{"formula": "Zr3Al3Si2", "sg": "P-62m", "xc": "r2SCAN", "permittivity at 633 nm (ε1)": 8.5, "permittivity at 633 nm (ε2)": 24}